DFT results

## Ca2Pd3Zn(10-11) surface in R-3m
r2SCAN results
surface energy: 1.09 J/m2

## Mn2CoSb in Imm2
r2SCAN results
Δa/a0 in percent at a ΔV/V0 of 1%: 0.01
relative change in lattice constant b (%) for a volume expansion of 1%: 0.25
axial strain εc (%) at a volume strain of 1%: 0.75

## AgScSn in P-6m2
PBEsol results
ρ_calc: 7.422 g/cm³
mean distance to the closest neighbouring atom: 2.844 Å
a-axis lattice constant: 4.669 Å
length of lattice vector c: 3.217 Å
mean bond length between the Sn site and its 3 nearest neighbours: 2.696 Å

## Rh3W2Zn in P4/mmm
PBEsol results
frequency of the lowest Γ-point optical mode (negative values denote imaginary frequencies): 84.36 cm⁻¹
basal-plane resistivity due to electron-phonon scattering at 300 K: 9.531 μΩ·cm
c-axis electron-phonon resistivity at 300 K: 12.14 μΩ·cm
total EPC strength λ: 0.360
electronic MFP λe (T = 300 K): 9.832 nm